At the r2SCAN meta-GGA level, SrSiTeO6 (space group P312, trigonal) shows a static k value of 8.7.

At the r2SCAN+U and HSE06 level, CoIn2GeO6 (space group R3, rhombohedral) shows a static k value of 12.8.

At the r2SCAN meta-GGA level, Y6UO12 (space group R-3) shows a static k value of 15.1.

According to r2SCAN and r2SCAN+rVV10, defect chalcopyrite zinc gallium telluride (space group I-4, tetragonal) has a static k value of 11.6.